DFT results

When tetragonal Mg₄PdSn₃ (space group P4/mmm) is calculated with r2SCAN meta-GGA, the unit cell volume (8 atoms) is 171.0 Å³.
We ran r2SCAN+rVV10 on rhombohedral Ge₅Se₄S (space group R3̄m) and found that its unit cell volume (hexagonal axes) is 640.5 Å³, its number of formula units Z is 3 and its volume per atom is 21.35 Å³.
We ran GGA-PBEsol on orthorhombic MgIr₂Sn₂ (space group Pmmn) and found that its unit cell volume is 186.3 Å³ and its number of formula units Z is 2.
We ran DFT-LDA on trigonal Mg₂Ga₂S₅ (space group P3̄m1) and found that its unit cell volume is 174.0 Å³ and its number of atoms in the cell is 9.
We ran DFT-LDA on Sn2SSe3 (space group C2) (remark: doubtful: it relaxed to a cell whose proportions differ from the given one's by over 8%) and found that its unit cell volume (12 atoms) is 333.1 Å³.
We ran r2SCAN+U on tetragonal K₃V₂Br₂F₅ (space group I4/mmm) and found that its unit cell volume (Z = 2) is 442.3 Å³.
We ran HISS on tetragonal VCoGe₂ (space group P4/nmm) and found that its unit cell volume (8 atoms) is 105.0 Å³.
When monoclinic ordered In₀.₆Ga₀.₂Al₀.₂Sb (space group Cm) is calculated with TM (remark: doubtful: the cell isn't fully relaxed), the unit cell volume (20 atoms) is 639.2 Å³.
We ran HSE06 hybrid DFT on tetragonal InNiSn (space group P4₂/mmc) and found that its unit cell volume (6 atoms) is 117.9 Å³ and its volume per atom is 19.65 Å³.
When La2Pt3NiIn2 (space group P3m1) is calculated with PET-OMat-S (machine-learned potential), the unit cell volume (8 atoms) is 174.7 Å³ and the volume per atom is 21.83 Å³.
When triclinic Sn₂P₂S₆ (space group P1̄) is calculated with r2SCAN+rVV10, the unit cell volume (10 atoms) is 242.3 Å³.
When Ba2CoUO6 (space group Fm-3m) is calculated with r2SCAN meta-GGA, the unit cell volume (40 atoms) is 580.7 Å³.
We ran SG4 on Mg2InGa (space group P4/mmm) and found that its unit cell volume is 81.74 Å³ and its number of formula units Z is 1.
We ran PBE+D3(BJ) on trigonal ordered In₀.₅Al₀.₅P₀.₅Sb₀.₅ (space group P3m1) and found that its unit cell volume is 109.6 Å³ and its number of atoms in the cell is 4.
When tetragonal Pt₅Ni₄ (space group I4/mmm) is calculated with GGA-PBEsol, the unit cell volume (18 atoms) is 236.8 Å³.
We ran GGA-PBEsol on NaCuHgSnTe4 (space group I-4) and found that its unit cell volume is 529.5 Å³, its number of atoms in the cell is 16 and its volume per atom is 33.10 Å³.
We ran r2SCAN meta-GGA on orthorhombic Y₂TeO₆ (space group P2₁2₁2₁) and found that its unit cell volume is 474.8 Å³ and its number of formula units Z is 4.
When HfTi3Si4 (space group Pmmm) is calculated with MACE-MPA-0 (machine-learned potential), the unit cell volume (8 atoms) is 121.9 Å³ and the volume per atom is 15.23 Å³.
We ran r2SCAN meta-GGA on tetragonal PbSiO₄ (space group I4̄) and found that its unit cell volume (Z = 2) is 214.7 Å³ and its volume per atom is 17.90 Å³.
We ran r2SCAN+U on monoclinic CsTlTi₄V₆O₂₄ (space group P2₁) and found that its unit cell volume (72 atoms) is 1113 Å³.
We ran MS2 on orthorhombic AgTe (space group Pnma) and found that its unit cell volume (32 atoms) is 794.2 Å³.
When monoclinic MnCo₃ (space group C2/m) is calculated with GGA-PBE, the unit cell volume is 87.51 Å³ and the number of atoms in the cell is 8.
We ran r2SCAN meta-GGA on tetragonal MnGa (space group I4/mmm) and found that its unit cell volume is 126.5 Å³ and its number of formula units Z is 4.
When rhombohedral TiSi₃O₈ (space group R3m) is calculated with MACE-MPA-0 (machine-learned potential), the unit cell volume (hexagonal axes) is 682.9 Å³ and the number of atoms in the cell is 36.
We ran PET-MAD-S 1.6 (machine-learned potential) on triclinic Al₂NP (space group P1) and found that its unit cell volume is 117.8 Å³ and its number of formula units Z is 2.
We ran HSE06+D3 on monoclinic ZnH(BF₄) (space group C2/c) and found that its unit cell volume is 329.0 Å³, its number of atoms in the cell is 28 and its volume per atom is 11.75 Å³.
When rhombohedral Nb₄GaC₂ (space group R3̄m) is calculated with r2SCAN meta-GGA, the unit cell volume (hexagonal axes) is 301.6 Å³ and the number of formula units Z is 3.
We ran r2SCAN+rVV10 on orthorhombic Li₂Hg₃Cd₆SnTe₄Se₈ (space group P222) and found that its unit cell volume is 711.1 Å³, its number of formula units Z is 1 and its volume per atom is 29.63 Å³.
We ran r2SCAN+rVV10 on monoclinic NH₄Mo₆S₁₂·3NH₃ (space group Pm) and found that its unit cell volume (35 atoms) is 498.8 Å³.
When VSe (space group P63/mmc) is calculated with r2SCAN meta-GGA, the unit cell volume (Z = 2) is 73.68 Å³ and the volume per atom is 18.42 Å³.
We ran r2SCAN meta-GGA on monoclinic KLi₃Te₂ (space group C2/m) and found that its unit cell volume is 665.8 Å³, its number of formula units Z is 4 and its volume per atom is 27.74 Å³.
We ran non-SCC DFTB (tight binding) on beta-cristobalite SiO₂ (space group I4̄2d) and found that its unit cell volume is 168.9 Å³, its number of atoms in the cell is 12 and its volume per atom is 14.08 Å³.